When trigonal ordered Ge₀.₇₅Si₀.₂₅ [P3m1] is calculated with DFT-r2SCAN, the conventional cell volume (12 atoms) is 265.6 Å³ and the volume per atom is 22.13 Å³.
We ran DFT-r2SCAN on LaSb [P4/mmm] and found that its conventional cell volume is 60.97 Å³ and its number of formula units Z is 1.
When tetragonal BaSiAs₂ [I-42d] is calculated with r2SCAN+rVV10, the conventional cell volume (16 atoms) is 427.5 Å³.
When CuPt-ordered In₀.₅Ga₀.₅Sb is calculated with DFT-PBE, the conventional cell volume (hexagonal axes) is 402.6 Å³ and the number of atoms in the cell is 12.
When tetragonal MoN [I4/mmm] is calculated with optB88-vdW, the conventional cell volume (8 atoms) is 94.63 Å³.
When rhombohedral LiAsF₆ [R-3] is calculated with PET-OMAD-S+D3(BJ) (machine-learned potential), the conventional cell volume (hexagonal axes, Z = 3) is 277.5 Å³ and the volume per atom is 11.56 Å³.
We ran DFT-r2SCAN on hexagonal Sc₂TaC₂Br [P-6m2] and found that its conventional cell volume (6 atoms) is 87.06 Å³.
When 4H-SnS₂ is calculated with r2SCAN+D3(BJ), the conventional cell volume is 138.2 Å³, the number of formula units Z is 2 and the volume per atom is 23.03 Å³.
When monoclinic Ag₃InGa₉ [C2/m] is calculated with DFT-r2SCAN, the conventional cell volume (Z = 2) is 501.0 Å³ and the volume per atom is 19.27 Å³.
We ran DFT-PBEsol on orthorhombic IrAgCu₂Al₄ [Cmm2] and found that its conventional cell volume (16 atoms) is 221.9 Å³ and its volume per atom is 13.87 Å³.
We ran DFT-PBEsol on Sr2Fe3O5 [Cmmm] (remark: doubtful) and found that its conventional cell volume (20 atoms) is 254.3 Å³.
When orthorhombic At [Cmce] is calculated with HSE06+D3, the conventional cell volume is 382.9 Å³ and the number of atoms in the cell is 8.
When rhombohedral GeSi₅ [R32] is calculated with DFT-PBEsol, the conventional cell volume (hexagonal axes, 36 atoms) is 734.9 Å³ and the volume per atom is 20.41 Å³.
When tetragonal HoAs₂O₄Cl [P4/mmm] is calculated with DFT-PBEsol, the conventional cell volume is 108.6 Å³ and the number of formula units Z is 1.
When rhombohedral CsZnCl₃ [R-3m] is calculated with DFT-PBEsol, the conventional cell volume (hexagonal axes, Z = 9) is 1159 Å³.
When monoclinic ZnSnO₃ [C2/m] is calculated with rigid-ion Morse (force field), the conventional cell volume is 242.4 Å³ and the number of formula units Z is 4.
We ran DFT-r2SCAN on Li2SnO3 [Fddd] and found that its conventional cell volume is 955.2 Å³ and its number of atoms in the cell is 96.
We ran DFT-r2SCAN on rhombohedral Al₃NbO₆ [R-3m] and found that its conventional cell volume (hexagonal axes) is 2366 Å³ and its number of formula units Z is 24.
When Al3Ag [P4/mmm] is calculated with DFT-PBE, the conventional cell volume is 67.07 Å³, the number of formula units Z is 1 and the volume per atom is 16.77 Å³.
When monoclinic FePO₄ [Cc] is calculated with DFT-PBE, the conventional cell volume (24 atoms) is 428.4 Å³.
We ran r2SCAN+D3(BJ)+SOC on monoclinic Cu₂CdSnSe₃S [Cm] and found that its conventional cell volume is 372.0 Å³, its number of atoms in the cell is 16 and its volume per atom is 23.25 Å³.
We ran DFT-r2SCAN on LiMg4GaF12 [I41md] and found that its conventional cell volume (Z = 4) is 771.1 Å³.
When monoclinic Sn₂GeSi₃N₈ [Pm] is calculated with PET-MAD-S 1.6+D3(BJ) (machine-learned potential), the conventional cell volume is 172.9 Å³ and the number of formula units Z is 1.
We ran HISS on monoclinic NaMnO₂ [P2/c] and found that its conventional cell volume (Z = 2) is 85.28 Å³.
We ran HISS on hedyphane (Ca₂Pb₃As₃O₁₂Cl) and found that its conventional cell volume is 640.6 Å³ and its number of formula units Z is 2.
We ran r2SCAN+U+rVV10 on RbVWBr6 [P-6m2] and found that its conventional cell volume is 605.0 Å³ and its number of formula units Z is 2.
We ran DFT-PBEsol on VNbMo6 [P4/mmm] and found that its conventional cell volume is 122.0 Å³, its number of formula units Z is 1 and its volume per atom is 15.25 Å³.
When Lu2S2BrI [Pmm2] is calculated with MACE-MPA-0+D3(BJ) (machine-learned potential), the conventional cell volume (6 atoms) is 177.0 Å³.
We ran DFT-r2SCAN on orthorhombic SrCa₂Al₂Ge₂ [Immm] and found that its conventional cell volume is 362.3 Å³ and its number of atoms in the cell is 14.
We ran DFT-PBE on orthorhombic BaCaRu₂O₆ [Amm2] and found that its conventional cell volume is 252.6 Å³, its number of formula units Z is 2 and its volume per atom is 12.63 Å³.
When cubic ordered MgTe₀.₇₅Se₀.₂₅ [P-43m] is calculated with r2SCAN+rVV10, the conventional cell volume (8 atoms) is 251.1 Å³.
When Cs2UO2Br4 [C2/m] is calculated with DFT-PBEsol, the conventional cell volume (Z = 2) is 577.9 Å³ and the volume per atom is 32.10 Å³.